{"formula": "As1 Pt1 Sr1", "sg": "P213, cubic", "xc": "r2SCAN+rVV10", "formation energy [eV/atom]": -1.10}
{"formula": "ordered Y2Se1.5S0.5Te", "sg": "C2, monoclinic", "xc": "r²SCAN", "formation energy [eV/atom]": -2.08}